formula & symmetry & case & theory & remark & thermopower S with 1e+18 carriers/cm³ at 300 K [μV/K] & thermopower S with 1e+19 carriers/cm³ at 300 K [μV/K] & thermopower S with 1e+20 carriers/cm³ at 300 K [μV/K] & thermopower S with 1e+21 carriers/cm³ at 300 K [μV/K] \\
\hline
cubic ZrO$_{2}$ & #225 & mobile holes (h⁺) & r2SCAN+SOC & - & 628 & 430 & 238 & 85 \\
tetragonal Ag1 Ga1 Ge1 Se4 & #82 & mobile holes (h⁺) & HSE06+SOC & - & 498 & 317 & 198 & 109 \\
scheelite-type LaAsO$_{4}$ & - & mobile holes (h⁺) & HSE06+SOC & The holes are so heavy that they may hop rather than move in bands, which the calculation assumes & 794 & 596 & 399 & 213 \\
CaSn(AsO4)2 & C2/m & holes & r2SCAN+SOC & - & 696 & 498 & 302 & 118 \\